Computed values

DFT (LDA) gives Hf2NiSn3 (R-3m) a volume of the conventional unit cell (hexagonal axes) of 343.7 Å³ and a number of atoms in the cell of 18.

DFT (r2SCAN) predicts that Pt₂CuAg (R3̄m, #166) has a cell volume (hexagonal axes, 12 atoms) of 178.0 Å³.

DFT (r2SCAN) gives CoRuSb₂ (P2₁/m, #11) a volume of the conventional unit cell of 140.0 Å³ and a number of atoms in the cell of 8.

r²SCAN+rVV10 gives ordered Cd₀.₇₅Hg₀.₂₅S₀.₅Te₀.₅ (R3m, #160) a unit-cell volume (hexagonal axes) of 711.9 Å³ and a number of atoms in the cell of 24.

SevenNet-l3i5 (machine-learned potential) gives IrPd₃Si₄ (Pm, #6) a conventional cell volume of 120.4 Å³ and a number of atoms in the cell of 8.

hybrid DFT (HSE06) predicts that AlB31N32 (P-43m) has a volume of the unit cell (Z = 1) of 380.2 Å³.

hybrid DFT (HSE06) gives Gd₂HgO₄ (P3̄m1, #164) a volume of the conventional unit cell of 116.2 Å³, a number of atoms in the cell of 7 and a volume per atom of 16.60 Å³.

optB88-vdW gives TiZrCN (P4/mmm) a unit-cell volume (Z = 1) of 45.58 Å³ and a volume per atom of 11.39 Å³.

r²SCAN+rVV10 predicts that NiBSb₂ (I4/mmm, #139) has a unit cell volume of 289.6 Å³, a number of atoms in the cell of 16 and a volume per atom of 18.10 Å³.

DFT (r2SCAN) predicts that Fe₂CoPd₂ (I4/mmm, #139) has a unit cell volume of 131.6 Å³, a number of formula units Z of 2 and a volume per atom of 13.16 Å³.

DFT (r2SCAN) predicts that Na₆W₆O₁₉(SeO₃)₂ (C2, #5) has a unit cell volume (Z = 4) of 2051 Å³ and a volume per atom of 13.15 Å³.

DFT-PBEsol gives K₂PtSe₂ (Immm, #71) a conventional cell volume of 264.4 Å³ and a number of atoms in the cell of 10.

DFT (r2SCAN) predicts that Nb₅Cr (Cmmm, #65) has a unit-cell volume (12 atoms) of 202.9 Å³.

DFT (r2SCAN) predicts that Zn₂ScTi₂TaO₁₀ (Pbcm, #57) has a volume of the conventional unit cell (Z = 4) of 772.5 Å³.

DFT-PBEsol predicts that Cr5NiTe8 (P2/m) has a unit cell volume (Z = 1) of 308.3 Å³.

DFT (r2SCAN) predicts that ZrPdP (P-62m) has a conventional cell volume of 144.4 Å³, a number of atoms in the cell of 9 and a volume per atom of 16.04 Å³.